Calculated properties

| Formula | Space group | Functional | Result |
|---|---|---|---|
| rock-salt scandium nitride | Fm-3m, #225 | PBEsol | unit cell volume 89.07 Å³; number of formula units Z 4; volume per atom 11.13 Å³ |
| MgPt2Al | I4/mmm | optB88-vdW | unit cell volume 120.8 Å³; number of formula units Z 2 |
| NaSbF<sub>6</sub> (sodium hexafluoroantimonate) | R-3, #148 | r2SCAN | unit cell volume (hexagonal axes) 364.1 Å³; number of formula units Z 3; volume per atom 15.17 Å³ |
| Al<sub>5</sub>N<sub>2</sub>P<sub>2</sub>As | R3m, #160 | PBEsol | unit cell volume (hexagonal axes, 30 atoms) 494.6 Å³ |
| YSn | P21/m | rev-vdW-DF2 | unit cell volume 108.7 Å³; number of atoms in the cell 4 |
| MgCd<sub>2</sub>HgS<sub>4</sub> | P3m1, #156 | r2SCAN | unit cell volume (8 atoms) 199.3 Å³; volume per atom 24.92 Å³ |
| Zn<sub>3</sub>Te<sub>2</sub>Se | Cc, #9 | r2SCANh | unit cell volume 635.8 Å³; number of atoms in the cell 24; volume per atom 26.49 Å³ |
| Y<sub>2</sub>Cr<sub>3</sub>O<sub>12</sub> (yttrium chromate(VI)) | Pba2, #32 | r2SCAN | unit cell volume 1032 Å³; number of atoms in the cell 68; volume per atom 15.17 Å³ |